Simulation summary

r²SCAN with HSE06 band edges predicts that the magnesium self-interstitial (Mg_{i}) in spinel magnesium scandium selenide in Fd-3m (in the growth limit that most favours this defect) (remark: further charges may be stable) has a defect formation energy with E_F halfway between the VBM and CBM of 0.01 eV.
r²SCAN+rVV10 with HSE06 band edges predicts that a vacancy on the selenium sublattice (V_{Se}) in Ga2MgSe2S2 in R-3m (in the growth limit that most favours this defect) (remark: further charges may be stable) has a defect formation energy with E_F halfway between the VBM and CBM of 2.29 eV.
r²SCAN with HSE06 band edges gives a hydrogen interstitial (H_{i}) in Ga4CdAs4S in R3m (in the growth limit that most favours this defect) a defect formation energy with E_F halfway between the VBM and CBM of 1.79 eV.
r²SCAN with HSE06 band edges predicts that vanadium incorporated on the lithium sublattice in Li4SrP2 (lithium strontium phosphide) in R-3m (6c site (0, 0, 0.14), most favorable growth conditions for this defect) has a defect formation energy with E_F halfway between the VBM and CBM of 1.10 eV.
r²SCAN+rVV10 with HSE06 band edges gives a vacancy on the selenium sublattice (V_{Se}) in SbAs3Se6 in P2_1/m (2e site at (0.98, 0.25, 0.63), most favorable growth conditions for the defect) (remark: further charges may be stable) a defect formation energy with E_F halfway between the VBM and CBM of 1.15 eV.
r²SCAN with HSE06 band edges gives terbium incorporated on the yttrium sublattice (Tb_{Y}) in Y4BaSi5O17 in P2_1/m (4f (0.3, 0.04, 0.62), growth limit minimizing the defect's ΔH_f) a defect formation energy with E_F halfway between the VBM and CBM of 0.05 eV.
r²SCAN+rVV10 with HSE06 band edges gives a hydrogen interstitial (H_{i}) in LaMg3Bi3 intermetallic in R-3 (in the growth limit that most favours this defect) a defect formation energy with E_F halfway between the VBM and CBM of 1.00 eV.
r²SCAN+rVV10 with HSE06 band edges predicts that Ba on Cs's site in CsNaTe in P4/nmm (in the growth that favours it most) has a defect formation energy with E_F halfway between the VBM and CBM of -0.22 eV.
r²SCAN+rVV10 with HSE06 band edges gives a vacancy on the mercury sublattice (V_{Hg}) in stannite HgCu2SiTe4 in I-42m (in the growth limit that most favours this defect) a defect formation energy with E_F halfway between the VBM and CBM of 0.63 eV.
r²SCAN with HSE06 band edges predicts that nitrogen incorporated on the oxygen sublattice (N_{O}) in SrCa5O6 (strontium calcium oxide) in C2/m (4i site at (0.26, 0, 0.74), under the growth conditions most favorable for the defect) (remark: further charges may be stable) has a defect formation energy with E_F halfway between the VBM and CBM of 1.09 eV.
r²SCAN with HSE06 band edges predicts that Si on Al's site in InAl3P4 in P-43m (in the growth that favours it most) has a defect formation energy with E_F halfway between the VBM and CBM of 0.10 eV.
r²SCAN+rVV10 with HSE06 band edges predicts that an arsenic-on-indium antisite (As_{In}) in CuAu-ordered In0.5Al0.5As (in the growth limit that most favours this defect) (remark: further charges may be stable) has a defect formation energy with E_F halfway between the VBM and CBM of 1.34 eV.
r²SCAN with HSE06 band edges gives Ge vacancy in Ag2ZnGeSe4 in I-4 (in the growth that favours it most) (remark: further charges may be stable) a defect formation energy with E_F halfway between the VBM and CBM of 2.19 eV.
r²SCAN+rVV10 with HSE06 band edges gives a vacancy on the cesium sublattice (V_{Cs}) in hexagonal cesium cadmium bromide (in the growth limit that most favours this defect) (remark: further charges may be stable) a defect formation energy with E_F halfway between the VBM and CBM of 0.90 eV.
r²SCAN with HSE06 band edges gives nitrogen incorporated on the oxygen sublattice (N_{O}) in Ag3BO3 (silver orthoborate) in R-3c (assuming phase equilibrium with the bulk decomposition products) a defect formation energy with E_F halfway between the VBM and CBM of 4.36 eV.
r²SCAN with HSE06 band edges predicts that N on C's site in 24R-SiC in R3m (site 3a at 0 0 0.11, in the growth that favours it most) has a defect formation energy with E_F halfway between the VBM and CBM of -0.02 eV.
r²SCAN with HSE06 band edges predicts that carbon incorporated on the indium sublattice (C_{In}) in bixbyite indium oxide in Ia-3 (position 24d, fractional coordinates 0.28, 0, 0.25, growth limit with the lowest E_form for this defect) has a defect formation energy with E_F halfway between the VBM and CBM of 1.27 eV.
r²SCAN with HSE06 band edges gives interstitial H in Er3CuSnS7 in P63 (in the growth that favours it most) a defect formation energy with E_F halfway between the VBM and CBM of 1.49 eV.
r²SCAN with HSE06 band edges predicts that Ge on As's site in RhAs2 in P21/c (site 4e at 0.16 0.13 0.82, in the growth that favours it most) has a defect formation energy with E_F halfway between the VBM and CBM of 0.14 eV.
r²SCAN+rVV10 with HSE06 band edges gives iodine incorporated on the tellurium sublattice (I_{Te}) in Cd3BeTe4 (cadmium beryllium telluride) in I-42m (in the growth limit that most favours this defect) a defect formation energy with E_F halfway between the VBM and CBM of 0.55 eV.
r²SCAN with HSE06 band edges predicts that a hydrogen interstitial (H_{i}) in Ca3AlN3 (calcium aluminum nitride) in P2_1/c (in the growth limit that most favours this defect) (remark: further charges may be stable) has a defect formation energy with E_F halfway between the VBM and CBM of 0.84 eV.
r²SCAN with HSE06 band edges gives a copper-on-lanthanum antisite (Cu_{La}) in CuLa3O2S3 in Pnma (4c site (0.37, 0.25, 0.1), most favorable growth conditions for this defect) (remark: further charges may be stable) a defect formation energy with E_F halfway between the VBM and CBM of 0.63 eV.
r²SCAN with HSE06 band edges predicts that N vacancy in SrSiN2 in P21/c (site 4e at 0.29 0.09 0.92, in the growth that favours it most) has a defect formation energy with E_F halfway between the VBM and CBM of 1.41 eV.
r²SCAN+rVV10 with HSE06 band edges gives a sulfur-on-molybdenum antisite (S_{Mo}) in MoSeS (molybdenum sulfide selenide) in P-6m2 (defect at 1d (1/3, 2/3, 0.5), optimal synthesis conditions for its formation) a defect formation energy with E_F halfway between the VBM and CBM of 3.68 eV.